{"formula": "BaSiH6", "sg": "R-3m", "xc": "r2SCAN", "calculated min. direct gap [eV]": 3.56}